Computed values

| Compound | Space group | Functional | Result |
|---|---|---|---|
| IrNiSe4 | #10 | r2SCAN+rVV10 | electrons per atom (filled shells, Ni 3d) 8.6; band centre from the Fermi level (filled shells, Ni 3d) -2.42 eV; electrons per atom (filled shells, Ir 5d) 7.6; band centre from the Fermi level (filled shells, Ir 5d) -2.90 eV; electrons per atom (filled shells, Se 4p) 4.3; band centre from the Fermi level (filled shells, Se 4p) -3.65 eV |
| ScFeGe | Pnma | r2SCAN meta-GGA | electrons per atom (filled shells, Ge 4p) 3.5; band centre from the Fermi level (filled shells, Ge 4p) -2.92 eV |
| MoCeCa2O6 | #14 | r2SCAN+U | electrons per atom (filled shells, O 2p) 5.0; band centre from the valence band top (filled shells, O 2p) -3.51 eV |
| Pt4Sr2GeAs3 | #115 | r2SCAN meta-GGA | electrons per atom (filled shells, Pt 5d) 9.0; band centre from the Fermi level (filled shells, Pt 5d) -3.67 eV; electrons per atom (filled shells, Ge 4s) 1.6; band centre from the Fermi level (filled shells, Ge 4s) -8.79 eV; electrons per atom (filled shells, Ge 4p) 2.9; band centre from the Fermi level (filled shells, Ge 4p) -3.62 eV |
| β-BiCsS2 | - | r2SCAN+rVV10 | electrons per atom (filled shells, Cs 5p) 6.0; band centre from the valence band top (filled shells, Cs 5p) -7.76 eV; electrons per atom (filled shells, Bi 6s) 1.9; band centre from the valence band top (filled shells, Bi 6s) -9.95 eV; electrons per atom (filled shells, Bi 6p) 2.3; electrons per atom (filled shells, S 3p) 4.8 |
| UK2Te3 | #12 | r2SCAN+rVV10 | electrons per atom (filled shells, K 3p) 6.0; band centre from the valence band top (filled shells, K 3p) -13.97 eV; electrons per atom (filled shells, U 6d) 2.4; electrons per atom (filled shells, U 5f) 2.9; band centre from the valence band top (filled shells, U 5f) -0.67 eV; electrons per atom (filled shells, Te 5s) 1.7 |
| BaPd5Ag7 | Imm2 | r2SCAN meta-GGA | electrons per atom (filled shells, Ba 5p) 6.0; band centre from the Fermi level (filled shells, Ba 5p) -13.40 eV; electrons per atom (filled shells, Pd 4d) 9.5; band centre from the Fermi level (filled shells, Pd 4d) -2.28 eV; electrons per atom (filled shells, Ag 4d) 9.9; band centre from the Fermi level (filled shells, Ag 4d) -4.55 eV |
| SnGaCuNiLa | #129 | r2SCAN meta-GGA | electrons per atom (filled shells, La 5d) 2.2; band centre from the Fermi level (filled shells, La 5d) -2.38 eV; electrons per atom (filled shells, La 4f) 0.2; band centre from the Fermi level (filled shells, La 4f) -1.64 eV; electrons per atom (filled shells, Ni 3d) 8.9; band centre from the Fermi level (filled shells, Ni 3d) -1.77 eV |
| Fe2Ni8Ge | C2/m | r2SCAN meta-GGA | electrons per atom (filled shells, Fe 3d) 6.6; band centre from the Fermi level (filled shells, Fe 3d) -3.48 eV; electrons per atom (filled shells, Ni 3d) 8.8; band centre from the Fermi level (filled shells, Ni 3d) -2.28 eV; electrons per atom (filled shells, Ge 4s) 1.5; band centre from the Fermi level (filled shells, Ge 4s) -10.01 eV |
| Mo4AmK5O16 | #10 | r2SCAN meta-GGA | electrons per atom (filled shells, K 3p) 6.0; band centre from the valence band top (filled shells, K 3p) -12.89 eV; electrons per atom (filled shells, Am 6d) 1.1; band centre from the valence band top (filled shells, Am 6d) -4.66 eV; electrons per atom (filled shells, Am 5f) 6.2; band centre from the valence band top (filled shells, Am 5f) -0.67 eV |
| TaSnAlO6 | #163 | r2SCAN meta-GGA | electrons per atom (filled shells, Ta 5d) 2.3; band centre from the valence band top (filled shells, Ta 5d) -3.84 eV; electrons per atom (filled shells, O 2p) 5.0; band centre from the valence band top (filled shells, O 2p) -2.50 eV |
| Ru2CoLa2 | #71 | r2SCAN meta-GGA | electrons per atom (filled shells, Ru 4d) 7.4; band centre from the Fermi level (filled shells, Ru 4d) -1.99 eV |
| TiPd14Sn | P4/mmm | r2SCAN meta-GGA | electrons per atom (filled shells, Sn 5p) 2.5; band centre from the Fermi level (filled shells, Sn 5p) -4.36 eV |
| Au3Ca5 | #193 | r2SCAN meta-GGA | electrons per atom (filled shells, Au 5d) 9.9; band centre from the Fermi level (filled shells, Au 5d) -4.88 eV |
| C12H12N2O8S | #2 | r2SCAN+rVV10 | electrons per atom (filled shells, N 2p) 3.4; band centre from the valence band top (filled shells, N 2p) -6.42 eV; electrons per atom (filled shells, S 3p) 1.2; band centre from the valence band top (filled shells, S 3p) -5.66 eV |
| Bi4Sr10O3 | #139 | r2SCAN+rVV10 | electrons per atom (filled shells, Bi 6s) 1.8; band centre from the Fermi level (filled shells, Bi 6s) -11.70 eV; electrons per atom (filled shells, Bi 6p) 4.9; band centre from the Fermi level (filled shells, Bi 6p) -3.23 eV; electrons per atom (filled shells, O 2p) 5.4; band centre from the Fermi level (filled shells, O 2p) -5.39 eV |
| YCsSeS | #186 | r2SCAN+rVV10 | electrons per atom (filled shells, Cs 5p) 6.0; band centre from the valence band top (filled shells, Cs 5p) -8.16 eV; electrons per atom (filled shells, Y 4d) 1.7; electrons per atom (filled shells, Se 4p) 4.9; band centre from the valence band top (filled shells, Se 4p) -1.25 eV; electrons per atom (filled shells, S 3p) 5.0 |
| CuCa2As2 | #12 | r2SCAN meta-GGA | electrons per atom (filled shells, Cu 3d) 9.8; band centre from the Fermi level (filled shells, Cu 3d) -3.86 eV; electrons per atom (filled shells, As 4s) 1.7; band centre from the Fermi level (filled shells, As 4s) -11.32 eV; electrons per atom (filled shells, As 4p) 4.6; band centre from the Fermi level (filled shells, As 4p) -3.20 eV |
| WVB2 | #38 | r2SCAN meta-GGA | electrons per atom (filled shells, V 3d) 3.9; band centre from the Fermi level (filled shells, V 3d) -2.91 eV; electrons per atom (filled shells, W 5d) 4.9; band centre from the Fermi level (filled shells, W 5d) -4.09 eV; electrons per atom (filled shells, B 2p) 2.6; band centre from the Fermi level (filled shells, B 2p) -5.50 eV |
| Bi6IrRu | #12 | r2SCAN+rVV10 | electrons per atom (filled shells, Ru 4d) 7.6; band centre from the Fermi level (filled shells, Ru 4d) -1.68 eV; electrons per atom (filled shells, Ir 5d) 8.2; band centre from the Fermi level (filled shells, Ir 5d) -2.39 eV; electrons per atom (filled shells, Bi 6s) 1.8; band centre from the Fermi level (filled shells, Bi 6s) -10.65 eV |
| UCl3·7H2O | P-1 | r2SCAN+rVV10 | electrons per atom (filled shells, H 1s) 0.4; band centre from the valence band top (filled shells, H 1s) -10.72 eV; electrons per atom (filled shells, Cl 3p) 5.6; band centre from the valence band top (filled shells, Cl 3p) -4.80 eV |
| RbB3N2H12 | P21/c | r2SCAN meta-GGA | electrons per atom (filled shells, H 1s) 0.8; band centre from the valence band top (filled shells, H 1s) -2.44 eV |
| EuGa2Sb2O7 | R32 | r2SCAN meta-GGA | electrons per atom (filled shells, Ga 4p) 0.8; band centre from the valence band top (filled shells, Ga 4p) -7.02 eV; electrons per atom (filled shells, Sb 5s) 1.4; band centre from the valence band top (filled shells, Sb 5s) -9.36 eV; electrons per atom (filled shells, Sb 5p) 1.6; band centre from the valence band top (filled shells, Sb 5p) -6.46 eV |
| Al2CdSeS3 | #1 | r2SCAN meta-GGA | electrons per atom (filled shells, Cd 4d) 10; band centre from the valence band top (filled shells, Cd 4d) -7.45 eV; electrons per atom (filled shells, Al 3p) 1.6; electrons per atom (filled shells, Se 4p) 4.8; band centre from the valence band top (filled shells, Se 4p) -1.56 eV; electrons per atom (filled shells, S 3p) 4.9 |
| Zr3IrAu2Zn3 | P-62m | r2SCAN meta-GGA | electrons per atom (filled shells, Zn 3d) 9.9; band centre from the Fermi level (filled shells, Zn 3d) -7.28 eV |
| HfScPTe | #160 | r2SCAN meta-GGA | electrons per atom (filled shells, Sc 3d) 2.0; band centre from the Fermi level (filled shells, Sc 3d) -2.66 eV; electrons per atom (filled shells, Hf 5d) 3.2; electrons per atom (filled shells, P 3p) 3.9; band centre from the Fermi level (filled shells, P 3p) -4.28 eV; electrons per atom (filled shells, Te 5s) 1.7 |
| TaCoRhPd | Pmmm | r2SCAN meta-GGA | electrons per atom (filled shells, Pd 4d) 9.1; band centre from the Fermi level (filled shells, Pd 4d) -4.19 eV |
| Hf3CeO8 | #1 | r2SCAN meta-GGA | electrons per atom (filled shells, O 2p) 4.9; band centre from the valence band top (filled shells, O 2p) -2.22 eV |
| ZnAgSr2 | #225 | r2SCAN meta-GGA | electrons per atom (filled shells, Ag 4d) 9.9; band centre from the Fermi level (filled shells, Ag 4d) -4.74 eV; electrons per atom (filled shells, Zn 3d) 10; band centre from the Fermi level (filled shells, Zn 3d) -7.27 eV |
| Ga4BiSb2Te | I-42m | r2SCAN+rVV10 | electrons per atom (filled shells, Ga 4s) 1.3; band centre from the Fermi level (filled shells, Ga 4s) -7.44 eV; electrons per atom (filled shells, Ga 4p) 1.9; electrons per atom (filled shells, Bi 6s) 1.6; band centre from the Fermi level (filled shells, Bi 6s) -11.94 eV; electrons per atom (filled shells, Bi 6p) 3.2 |
| alpha-thorium diphosphate | - | r2SCAN meta-GGA | electrons per atom (filled shells, O 2p) 4.9; band centre from the valence band top (filled shells, O 2p) -2.32 eV |
| La2Rh3Al9 | C2/c | r2SCAN meta-GGA | electrons per atom (filled shells, Al 3p) 2.1; band centre from the Fermi level (filled shells, Al 3p) -3.22 eV |